First-principles data

Crystal  Symmetry  Functional  Unit cell volume (36 atoms) [Å³]
CaSi4O4  #141  HSE06  772.0